When Ca2Nb2O7 (space group Fd-3m) is calculated with r2SCAN, the volume of the conventional unit cell (Z = 8) is 1136 Å³.
When rhombohedral Ti4TaNi5Sn5 (space group R3m) is calculated with r2SCAN, the conventional cell volume (hexagonal axes) is 776.2 Å³, the number of atoms in the cell is 45 and the volume per atom is 17.25 Å³.